DFT results

| compound | symmetry | method | maximum thickness-shear electromechanical coupling coefficient k² [%] | maximum effective transverse piezoelectric coefficient e_31,f [C/m²] | (e_31,f²/ε)_max [GPa] |
|---|---|---|---|---|---|
| tetragonal CuGa2AsTe2 | I-4m2 | r²SCAN+rVV10 and r²SCAN | 0.4 | 0.14 | 0.2 |
| monoclinic Ag2CdSiSe2S2 | C2 | r2SCAN meta-GGA | 4.5 | 0.34 | 1.3 |
| wurtzite LiBr | P6_3mc | r2SCAN meta-GGA | 8.8 | 0.27 | 1.6 |
| Cu2MgSiSe4 | I-42m | r2SCAN meta-GGA | 0.6 | 0.16 | 0.3 |